According to DFT (r2SCAN), scandium oxyfluoride (P21/m) has a cell volume V (Z = 2) of 68.70 Å³.

At the DFT (r2SCAN) level, P3Pt6Sm2 (I41/amd) shows a volume of the conventional unit cell (44 atoms) of 770.9 Å³.